First-principles data

compound  symmetry  case  theory  computed band gap [eV]  observed
ZrS₂  I4/m  -  hybrid DFT (HSE06)  2.02  ZrS2 (P-3m1): band gap = 1.82 eV
Sr₁.₅Ba₀.₅Ti₆O₁₃  C2/m  statistically disordered mixed crystal  hybrid DFT (HSE06)  1.37  -
C₇H₅N₄Tl  C2/c  -  hybrid DFT (HSE06)  4.30  -
C3H5NTe2  P-1  on the lattice of C3H5NSe2  HSE06+D3(BJ)  2.18  -
U4Co3Ni  P-4m2  -  DFT (r2SCAN)  0.00  -
Ba₃Pd₉Sn₂  Immm  -  DFT (r2SCAN)  0.00  -
Mn₃Pd₄Ga  I4/mmm  -  DFT (r2SCAN)  0.00  -
Cu₃MnSe₂S₂  C2  -  hybrid DFT (HSE06)  0.00  -
K₂Yb₂BiAs  P4mm  -  hybrid DFT (HSE06)  1.33  -
PtSeBr₂  P2₁/m  -  hybrid DFT (HSE06)  1.93  -
CuMnSnSe₄  Imma  -  hybrid DFT (HSE06)  0.00  -
GePb₂Te₃  P-3m1  -  r2SCAN0  1.69  -
Cs₂LiMoBr₆  Fm-3m  -  hybrid DFT (HSE06)  2.99  -
LaInSi₂  P-3m1  -  hybrid DFT (HSE06)  0.00  -
Cs₂NaAmF₆  Fm-3m  -  hybrid DFT (HSE06)  3.64  -
Hg₂AlBiO₆  R3  keeping the Cd₂AlBiO₆ lattice  rSCAN  0.42  -
La₂CuSe₄  P2₁/m  -  hybrid DFT (HSE06)  0.00  -
AgAuAl₂O₄  P-6m2  uniaxial strain ε = +2% along [0001]  DFT (r2SCAN)  0.59  -
hexagonal BN  -  -  DFT (LDA)  4.01  band gap = 6.0 eV (hexagonal (α-BN), approximate)
Li₃RhO₄  C2/m  -  hybrid DFT (HSE06)  1.97  -
Cs2RbHgF5  Immm  -  hybrid DFT (HSE06)  4.25  -
Cs12ScIr3F28  Immm  -  hybrid DFT (HSE06)  0.00  -
Hf2ZrTiN4  R-3m  (11-20) surface, 4.7 Å film  r2SCAN+rVV10  0.00  -
CaGeSe₂  Pm  -  r2SCAN+rVV10  0.95  -
Pt2Si  I4/mmm  -1% uniaxial strain along [001]  hybrid DFT (HSE06)  0.00  -
Cs₂HfF₆  P-3m1  -  HSE06+D3  9.61  -
NiRhF₄  P-1  -  r2SCAN+U  1.23  -
GdZrO4  P-1  -  DFT (r2SCAN)  0.82  -
BaSiO₃  C2/c  -  hybrid DFT (HSE06)  6.28  -
CuBTeSe  Cc  -  PBE0  2.60  -
MgSn₂Se₄  C2/m  -  hybrid DFT (HSE06)  0.72  -
Hf₄InGaC₂  P-6m2  -  DFT (LDA)  0.00  -